DFT results

RhAsSe (space group Pca21) by r²SCAN → electron occupation of the 4p subshell per selenium atom 4.3, mean energy of the filled selenium 4p states measured from the valence band edge -3.61 eV
Sc5Sb4Te (space group I4/m) by r²SCAN+rVV10 → electron occupation of the 3d subshell per scandium atom 1.8, occupied Sc 3d band center relative to the Fermi level -2.67 eV, electron occupation of the 5s subshell per antimony atom 1.6, occupied Sb 5s band center relative to the Fermi level -9.78 eV, electron occupation of the 5p subshell per antimony atom 4.0, occupied Sb 5p band center relative to the Fermi level -2.90 eV